Simulation summary

## orthorhombic Ca1 Mg1 Pt2 Sr1 (Imm2), constrained to the SrCaPt2Ga lattice
r2SCAN results
mean density of states in a window of roughly ±0.2 eV centred on EF: 0.395 states/eV per atom

## tetragonal In2 Ni5 Pb1 (I4/mmm)
TASK results
mean density of states in a window of roughly ±0.2 eV centred on EF: 0.570 states/eV per atom